DFT results

CrB-type ZrSi, under uniaxial strain of -2% in the [001] direction
functional: DFT (r2SCAN)
largest Si–ligand distance in the first coordination shell: 2.935 Å
⟨ε⊥⟩: 0.595 %